barium cyanate (R-3c), T = 600 K
functional: r2SCAN
median MFP of heat-carrying phonons: 8.9 nm
median group velocity v_g of the heat carriers: 2.1 km s⁻¹
median relaxation time τ of the heat carriers: 2.7 ps

(ZnO)0.58(Ga2O3)0.148(ZrO2)0.237(In2O3)0.036 glass
functional: r²SCAN+rVV10
remark: a learned potential made the glass
vibrational specific heat (harmonic, T = 100 K): 0.214 J/g·K
vibrational specific heat (harmonic, T = 150 K): 0.310 J/g·K
vibrational specific heat (harmonic, T = 200 K): 0.383 J/g·K
vibrational specific heat (harmonic, T = 250 K): 0.437 J/g·K
vibrational specific heat (harmonic, T = 300 K): 0.475 J/g·K
vibrational specific heat (harmonic, T = 400 K): 0.524 J/g·K

brownmillerite Sr2In2O5 (Ima2), interstitial oxygen, growth conditions most conducive to defect formation
functional: r²SCAN with HSE06 band edges
remark: further charges may be stable
formation energy at the VBM for charge state 0: 1.74 eV
formation energy at the VBM for charge state -1: 2.42 eV
formation energy at the VBM for charge state -2: 3.43 eV

Cr2Rh6Pd (C2/m)
functional: r2SCAN
magnetic polarization J: 0.26 T
spin polarization of the density of states at the Fermi level: 27 %

Ra2CeAg5S6 (C2/m)
functional: r2SCAN
mean energy of the filled sulfur 3p states measured from the valence band edge: -3.35 eV

ordered BeS0.5Se0.5 (I-42d), arsenic incorporated on the sulfur sublattice, 1/8 substitution
functional: SOGGA11
remark: doubtful
total magnetization of the cell: 0.329 μB
largest on-site spin moment: 0.081 μB

MgBeSn2P4 (I-4), copper incorporated on the magnesium sublattice
functional: the study of a defect (r²SCAN, along one configuration coordinate)
full width at half maximum of the defect emission at room temperature: 0.21 eV
Huang-Rhys factor of the defect: 3.9

MgTe2O5 (Pbcn), self-trapped hole (STH)
functional: r2SCAN
remark: no self-trapped carrier was found
E_trap: 0.00 eV

Y2Ru2In3 (C2/m)
functional: r2SCAN
ε_2 at 3 eV excluding the intraband (Drude) term: 13
ε_2 at 5 eV excluding the intraband (Drude) term: 8.5

SrPd2Si2 (Fddd)
functional: r2SCAN
4d-projected electron count per Pd site in the occupied bands: 9.3
occupied Pd 4d band centre relative to E_F: -4.14 eV
3p-projected electron count per Si site in the occupied bands: 3.0
occupied Si 3p band centre relative to E_F: -3.20 eV

Ca2ZrSi4O12 (P21/m)
functional: r2SCAN
electron Fröhlich coupling constant: 3.60
polaron binding energy for electrons: 241 meV
polaron mass for electrons: 1.9 mₑ
hole Fröhlich coupling constant: 9.51
average LO phonon energy: 63 meV

lanthanum cobalt manganite (R-3)
functional: r²SCAN+U
E_above_hull: 0.0 meV atom⁻¹
volumetric mass density: 6.86 g/cm3